tetragonal NbO4Ti (space group P4/mmm, tetragonal) by LDA (remark: another spin order may be lower) => total spin moment per formula unit 0.93 μB
tetragonal LiNbO5Ti (space group I4/m, tetragonal) by r2SCAN => magnetic moment 0.00 μB per formula unit
Nd2O2(CO3) (space group Cmcm) by r2SCAN (remark: 4f moments left out) => total spin moment 0.00 μB per formula unit
CsCl-type MnHg (space group Pm-3m) by LDA => magnetic moment per formula unit 0.00 μB
KCrVOS2 (space group Imma) by r2SCAN => magnetic moment 0.00 μB/formula unit
tetragonal strontium bromide (space group I41/amd, tetragonal) by r2SCAN => net magnetic moment 0.00 μB per formula unit
orthorhombic Mn3Sb2Ta3 (space group Pmm2, orthorhombic) by vdW-DF (remark: another spin order may be lower) => total magnetic moment 5.65 μB per formula unit
monoclinic O2Ti5 (space group C2/c, monoclinic) by r2SCAN => net moment 0.00 μB/formula unit
AgPbCuTe3 (space group P21/m) by r2SCAN+rVV10 => net moment 0.00 μB/formula unit
hexagonal Ge3RhSc5 (space group P63/mcm, hexagonal) by PBE => net moment per formula unit 0.00 μB
vaterite-type yttrium borate (space group C2/c, monoclinic) by r2SCAN => total magnetic moment per formula unit 0.00 μB
orthorhombic MgSe2 (space group Pnnm, orthorhombic) by r2SCAN+rVV10 => total spin moment 0.00 μB per formula unit
Li2CuAlAs2 (space group P-4m2) by r2SCAN => net moment per formula unit 0.00 μB
triclinic AgF9Ta (space group P1, triclinic) by r2SCAN (remark: the magnetic order is undecided) => total magnetic moment 1.00 μB/formula unit
rhombohedral LiO3W (space group R3c, rhombohedral) by r2SCAN => net magnetic moment 0.00 μB per formula unit
B20 manganese monosilicide by N12 => net moment per formula unit 0.88 μB
monoclinic CaCo2O4 (space group P21/m, monoclinic) by PBEsol => net moment 0.00 μB/formula unit
MgGaAlSe4 (space group I-4) by HSE06 => magnetic moment 0.00 μB per formula unit
orthorhombic Bi3CaLi3Mg2 (space group Imm2, orthorhombic) by HSE06 => net magnetic moment 0.00 μB per formula unit
monoclinic dicesium cadmium tetrabromide (space group P21/m, monoclinic) by r2SCAN+rVV10 => magnetic moment 0.00 μB/formula unit
tetragonal Co8TaW3 (space group P-4m2, tetragonal) by PBEsol (remark: another spin order may be lower) => net moment 1.43 μB/formula unit
VWS3Se (space group P3m1) by rev-vdW-DF2 (remark: another spin order may be lower) => total magnetic moment per formula unit 0.70 μB
orthorhombic Ge4Rh4U3 (space group Immm, orthorhombic) by PBEsol => magnetic moment 0.00 μB per formula unit
orthorhombic Co2O6Zr (space group Pbcn, orthorhombic) by r2SCAN (remark: the magnetic order is undecided) => magnetic moment 2.00 μB per formula unit